Pt3In2Si (platinum indium silicide) [Cmcm]; r2SCAN; elastic constant (C44): 73.2 GPa; elastic constant (C55): 60.2 GPa; elastic constant (C66): 24.3 GPa
Ca2IrPdN (calcium iridium palladium nitride) [P4/mmm]; r2SCAN; elastic constant (C11): 130 GPa; elastic constant (C12): 25.1 GPa; elastic constant (C13): 55.5 GPa; elastic constant (C33): 454 GPa; elastic constant (C44): 28.8 GPa; elastic constant (C66): 12.9 GPa
Ti6In2O (titanium indium oxide) [Fm-3m]; r2SCAN; elastic constant (C11): 171 GPa; elastic constant (C12): 118 GPa; elastic constant (C44): 99.6 GPa
Gd3Pd7P4 (gadolinium palladium phosphide) [C2/m]; r2SCAN; elastic constant (C44): 64.4 GPa; elastic constant (C55): 50.1 GPa; elastic constant (C66): 60.8 GPa; elastic constant (C15): -6.4 GPa; elastic constant (C25): -3.2 GPa; elastic constant (C35): 5.9 GPa